Calculations on hexagonal ScPt2Al [P6_3/mmc] (temperature: 1600) with PET-MAD, by classical dynamics yield an average linear CTE (300–1600 K, MD with a universal MLIP) of 14.0 10⁻⁶/K. Calculations on triclinic Li5Mn4O10 [P1] (temperature: 1600) with PET-OMat yield an average linear CTE (300–1600 K, MD with a universal MLIP) of 24.7 10⁻⁶/K. With PET-MAD, we obtain for Mn5Si3-type Zr5Si3 (temperature: 1600) an average linear CTE (300–1600 K, MD with a universal MLIP) of 8.6 10⁻⁶/K and a difference between the highest and lowest axial thermal expansion coefficients over 300–1600 K from molecular dynamics with a universal machine-learning potential of 8.9 10⁻⁶/K.